{"compound": "nickel gallium arsenide (Ni₂GaAs)", "space_group": "No. 31", "method": "PBE", "volume of the conventional unit cell [Å³]": 110.7, "number of formula units Z": 2, "volume per atom [Å³]": 13.83}
{"compound": "HfLaNO₂", "space_group": "No. 51", "method": "MACE-MPA-0 (machine-learned potential)", "volume of the conventional unit cell [Å³]": 141.1, "number of atoms in the cell": 10}
{"compound": "ZrBi₃AgNa₂S₈", "space_group": "No. 12", "method": "r2SCAN", "volume of the conventional unit cell (30 atoms) [Å³]": 724.7}
{"compound": "A15 tungsten", "method": "r2SCAN", "volume of the conventional unit cell [Å³]": 129.5, "number of atoms in the cell": 8, "volume per atom [Å³]": 16.19}
{"compound": "VWNi₂ intermetallic", "space_group": "No. 6", "method": "r2SCAN", "volume of the conventional unit cell (76 atoms) [Å³]": 944.7}
{"compound": "cobalt aluminum selenide (CoAl₂Se₄)", "space_group": "No. 113", "method": "r2SCAN+rVV10", "volume of the conventional unit cell (14 atoms) [Å³]": 326.3, "volume per atom [Å³]": 23.31}
{"compound": "Cu2GaAlS4", "space_group": "I-4", "method": "r2SCAN", "volume of the conventional unit cell [Å³]": 295.2, "number of formula units Z": 2}
{"compound": "Ag₄Al₃ intermetallic", "space_group": "No. 71", "method": "r2SCAN+D3(BJ)", "volume of the conventional unit cell [Å³]": 224.0, "number of atoms in the cell": 14}
{"compound": "Ba₄Ca₄GaSn₃ intermetallic", "space_group": "No. 1", "method": "PET-OMAD-S (machine-learned potential)", "volume of the conventional unit cell [Å³]": 438.3, "number of formula units Z": 1, "volume per atom [Å³]": 36.53}
{"compound": "TaAg", "space_group": "P4/nmm", "method": "PET-OMAD-S (machine-learned potential)", "volume of the conventional unit cell [Å³]": 68.80, "number of formula units Z": 2}
{"compound": "Si₂CN₄", "space_group": "No. 41", "method": "optB88-vdW", "volume of the conventional unit cell [Å³]": 370.7, "number of formula units Z": 4}
{"compound": "NiMgP₂O₇", "space_group": "No. 4", "method": "r2SCAN+U", "volume of the conventional unit cell (22 atoms) [Å³]": 263.1}
{"compound": "CsRuCu3As2", "space_group": "Pnma", "method": "r2SCAN+rVV10", "volume of the conventional unit cell (28 atoms) [Å³]": 548.0}
{"compound": "TaCuCo₂ intermetallic", "space_group": "No. 123", "method": "PBEsol", "volume of the conventional unit cell (4 atoms) [Å³]": 47.72, "volume per atom [Å³]": 11.93}
{"compound": "Cs4Cu2PdS6", "space_group": "C2/m", "method": "r2SCANh", "volume of the conventional unit cell (Z = 2) [Å³]": 834.3, "volume per atom [Å³]": 32.09}
{"compound": "NiAl₄ intermetallic", "space_group": "No. 15", "method": "r2SCAN", "volume of the conventional unit cell [Å³]": 892.8, "number of atoms in the cell": 60, "volume per atom [Å³]": 14.88}
{"compound": "ZnAl2S4", "space_group": "P-42m", "method": "MS2", "volume of the conventional unit cell [Å³]": 142.9, "number of atoms in the cell": 7}
{"compound": "SrAgIn₂ intermetallic", "space_group": "No. 166", "method": "optPBE-vdW", "volume of the conventional unit cell (hexagonal axes) [Å³]": 351.6, "number of atoms in the cell": 12}
{"compound": "AgAuZn₅ intermetallic", "space_group": "No. 74", "method": "r2SCAN", "volume of the conventional unit cell [Å³]": 447.2, "number of atoms in the cell": 28}
{"compound": "platinum nickel silicide (PtNi₅Si₃)", "space_group": "No. 38", "method": "r2SCAN", "remark": "doubtful: it relaxed to a cell whose proportions differ from the given one's by over 8%", "volume of the conventional unit cell (Z = 2) [Å³]": 211.5, "volume per atom [Å³]": 11.75}
{"compound": "barium hafnium selenide (BaHfSe₃)", "space_group": "No. 62", "method": "r2SCAN+rVV10", "volume of the conventional unit cell [Å³]": 552.4, "number of formula units Z": 4}
{"compound": "molybdenum cobalt boride (MoCo₂B₄)", "space_group": "No. 71", "method": "r2SCAN+rVV10", "volume of the conventional unit cell (Z = 2) [Å³]": 112.9}
{"compound": "C₁₅H₁₂N₂O₄", "space_group": "No. 2", "method": "r2SCAN+rVV10", "volume of the conventional unit cell [Å³]": 627.0, "number of formula units Z": 2}
{"compound": "vanadium disilicide (VSi₂)", "space_group": "No. 63", "method": "PBE", "volume of the conventional unit cell (Z = 4) [Å³]": 157.9, "volume per atom [Å³]": 13.16}